AlW3Ta4 (Pmmm) by r²SCAN -> plasma frequency 4.01 eV, rms Fermi velocity 4.61 ×10⁵ m/s, resistivity times mean free path 15.2 ×10⁻¹⁶ Ω m², lowest plasma frequency 3.30 eV, highest plasma frequency 5.04 eV, resistivity times mean free path along best axis 9.91 ×10⁻¹⁶ Ω m²
Zn2CuNi9 (P4/mmm) by r²SCAN -> plasma frequency 5.19 eV, rms Fermi velocity 4.13 ×10⁵ m/s, resistivity times mean free path 9.07 ×10⁻¹⁶ Ω m², lowest plasma frequency 5.15 eV, highest plasma frequency 5.21 eV, resistivity times mean free path along best axis 9.01 ×10⁻¹⁶ Ω m²
CmCu2P2 (P-3m1) by r²SCAN -> plasma frequency 4.59 eV, rms Fermi velocity 5.40 ×10⁵ m/s, resistivity times mean free path 13.7 ×10⁻¹⁶ Ω m², lowest plasma frequency 4.57 eV, highest plasma frequency 4.60 eV, resistivity times mean free path along best axis 13.6 ×10⁻¹⁶ Ω m²
Mo8WTa3 (P1) by r²SCAN -> plasma frequency 6.02 eV, rms Fermi velocity 7.19 ×10⁵ m/s, resistivity times mean free path 10.6 ×10⁻¹⁶ Ω m², lowest plasma frequency 5.55 eV, highest plasma frequency 6.56 eV, resistivity times mean free path along best axis 9.36 ×10⁻¹⁶ Ω m²